First-principles data

PdCu4 [I4/m] by HSE06 → bulk modulus 136 GPa
Sc₂Rh₅GeB₂ [#127] by r2SCAN → ε_2^inter(0.5 eV) 53, ε_2^inter(0.75 eV) 44, ε_2^inter(1 eV) 29, ε_2^inter(1.25 eV) 22, ε_2^inter(1.5 eV) 21, ε_2^inter(2 eV) 18
CaAu₂GeS₄ [#23] by r2SCAN+rVV10 → mean Bader basin volume V_Bader of Ca 14.9 Å^3, mean Bader basin volume V_Bader of Au 25.8 Å^3, mean Bader basin volume V_Bader of Ge 12.7 Å^3, mean Bader basin volume V_Bader of S 26.2 Å^3
HfTiO4 [P21212], at 600 K by r2SCAN → lattice thermal conductivity 2.8 W m-1 K-1, κ_lat without phonon-isotope scattering 2.8 W m-1 K-1, lattice thermal conductivity at a grain size of 100 nm 2.4 W m-1 K-1, lattice thermal diffusivity 0.82 mm²/s, C_V per unit volume 3.41 MJ/(m³ K), anharmonic phonon line width in % of frequency (heat-capacity-weighted average) 7.6
CdGeAsSb [#9] by PET-OMat-S (machine-learned potential) → lowest q = 0 optical phonon frequency ν_opt (minus sign if imaginary) 35.46 cm-1
Cs₂CuF₆ [#139] by r2SCAN → band gap pressure coefficient -30.0 meV/GPa, theoretical volume deformation potential of the band gap a_V 0.57 eV, theoretical hydrostatic deformation potential of the lowest direct gap (dE/d ln V) 0.57 eV, d(log moment)/d(log volume) 0.02, bulk modulus B 19.2 GPa
Sr₂RuInO₆ [#225] by SevenNet-0 (machine-learned potential) (remark: not the ground state) → bulk modulus 152 GPa
HfTa₅W₆ [#71] by r2SCAN → ε_2^inter(3 eV) 16, ε_2^inter(5 eV) 21
ordered BaAu₃In₀.₅Ga₀.₅ [#12] by r2SCAN → Ba 5p orbital occupancy per atom 6.0, occupied Ba 5p band centre relative to E_F -14.13 eV, Au 5d orbital occupancy per atom 9.7, occupied Au 5d band centre relative to E_F -4.56 eV, In 5s orbital occupancy per atom 1.4, occupied In 5s band centre relative to E_F -6.16 eV
Ba₂NpTaO₆ [#12] by r2SCAN → theoretical direct band gap 0.61 eV, theoretical E_g (with SOC) 0.37 eV
amorphous Ga₀.₇Ta₀.₃O₁.₈/InP by r2SCAN (remark: a learned potential made the glass; this method failed its lab check) → ρ (insulator) 5.686 g/cm3, ε_inf (insulator) 3.416
Mg(BC4N4)2·2H2O [I-42d] by r2SCAN+rVV10 → B/G ratio 3.24, longitudinal sound velocity v_L 4.85 km s⁻¹, v_t 2.27 km s⁻¹, Debye velocity 2.55 km s⁻¹, Debye temperature T_D 317 K, κ_min 0.91 W m-1 K-1